Calculated properties

formula  symmetry  functional  result
Si5C  Imm2  DFT-r2SCAN  cell volume V (12 atoms) 196.1 Å³
InLaS2  #160  DFT-PBEsol  unit cell volume (hexagonal axes, 12 atoms) 332.1 Å³
SnZnO3  #30  DFT-PBEsol  unit cell volume (20 atoms) 220.7 Å³
GaZn3ScO6  #160  PBE0  cell volume V (hexagonal axes, 33 atoms) 380.5 Å³
HgCdSTe  R3m  PET-OMAD-S (machine-learned potential)  unit cell volume (hexagonal axes, 12 atoms) 355.3 Å³
MgSrGe  #129  DFT-r2SCAN  unit cell volume 157.0 Å³; number of atoms in the cell 6
RuMgSb  #129  DFT-r2SCAN  unit cell volume 117.3 Å³; number of atoms in the cell 6
SnBa4F10  #87  PET-MAD-S 1.6 (machine-learned potential)  unit cell volume (30 atoms) 570.7 Å³; volume per atom 19.02 Å³
PdNb2Ta8  #12  DFT-r2SCAN  unit cell volume (Z = 2) 389.4 Å³
Mg3Nb15Sn2  P-4m2  DFT-r2SCAN  cell volume 738.8 Å³; number of atoms in the cell 40
Cu2Na3F5  #139  PET-MAD-S 1.6 (machine-learned potential)  conventional cell volume (20 atoms) 237.4 Å³
W5Ti2  #166  DFT-HSE06  unit cell volume (hexagonal axes, 21 atoms) 331.1 Å³
PbCdCu2STe3  #8  DFT-r2SCAN  conventional cell volume (16 atoms) 458.4 Å³
AuZr4Ge  #97  DFT-PBEsol  cell volume V 240.5 Å³; number of atoms in the cell 12
cubic TiPbO3  -  optB88-vdW  volume of the unit cell (5 atoms) 62.59 Å³; volume per atom 12.52 Å³
CuSbS  #62  BLYP  cell volume (Z = 4) 300.7 Å³